Q: What does r2SCAN+U give for GaSnMoO6 (P4_2nm)?
A: The nearest neighbours (Mo–O) is 1.94 Å, the nearest neighbours (Ga–O) is 1.96 Å and the nearest neighbours (Sn–O) is 2.03 Å.

Task: estimate the r2SCAN meta-GGA result for La2ZrAg (P4/mmm).
Answer: nearest neighbours (La–Ag) 3.30 Å and nearest neighbours (La–Zr) 3.46 Å

Q: What does r2SCAN meta-GGA give for Pt6AgIn8 (R-3)?
A: The nearest neighbours (Pt–In) is 2.71 Å and the nearest neighbours (Pt–Ag) is 2.87 Å.

Task: estimate the r2SCAN+U+rVV10 result for NaFeI4 (I-4).
Answer: nearest neighbours (Fe–I) 2.57 Å and nearest neighbours (Na–I) 3.05 Å

Q: What does r2SCAN meta-GGA give for YSc6Se8 (Fm-3m)?
A: The nearest neighbours (Sc–Se) is 2.73 Å and the nearest neighbours (Y–Se) is 2.83 Å.

Q: What does r2SCAN+rVV10 give for Ca3Pt (Cmcm)?
A: The nearest neighbours (Ca–Pt) is 2.93 Å.

Task: estimate the r2SCAN+rVV10 result for C7H8O3 (P-1).
Answer: nearest neighbours (H–O) 0.99 Å, nearest neighbours (C–H) 1.08 Å and nearest neighbours (C–O) 1.25 Å

Task: estimate the r2SCAN+rVV10 result for NiCoTe4 (C2/m).
Answer: nearest neighbours (Co–Te) 2.53 Å and nearest neighbours (Ni–Te) 2.56 Å

Task: estimate the r2SCAN meta-GGA result for Yb4Ge3O9F6 (Cmcm).
Answer: nearest neighbours (Ge–O) 1.73 Å, nearest neighbours (Yb–F) 2.16 Å and nearest neighbours (Yb–O) 2.16 Å

Q: What does r2SCAN meta-GGA give for Cr3Ir2N (P4_132)?
A: The nearest neighbours (Cr–N) is 2.07 Å and the nearest neighbours (Ir–Ir) is 2.47 Å.

Q: What does r2SCAN meta-GGA give for Ni2PdCu (P4/mmm)?
A: The nearest neighbours (Ni–Ni) is 2.55 Å and the nearest neighbours (Pd–Cu) is 2.55 Å.

Q: What does r2SCAN meta-GGA give for BiP2O7 (P2_1)?
A: The nearest neighbours (P–O) is 1.52 Å and the nearest neighbours (Bi–O) is 2.22 Å.

Task: estimate the r2SCAN+rVV10 result for KBeGaBr4 (P2_1/m).
Answer: nearest neighbours (Be–Br) 2.17 Å, nearest neighbours (Ga–Br) 3.02 Å and nearest neighbours (K–Br) 3.19 Å

Q: What does r2SCAN meta-GGA give for LaCl2F (C2/c)?
A: The nearest neighbours (La–F) is 2.30 Å and the nearest neighbours (La–Cl) is 2.95 Å.

Task: estimate the r2SCAN+rVV10 result for RbLaMgSe3 (Cmcm).
Answer: nearest neighbours (Mg–Se) 2.53 Å, nearest neighbours (La–Se) 3.01 Å and nearest neighbours (Rb–Se) 3.49 Å

Q: What does r2SCAN+rVV10 give for RbSb2 (C2/m)?
A: The nearest neighbours (Sb–Sb) is 2.83 Å and the nearest neighbours (Rb–Sb) is 3.78 Å.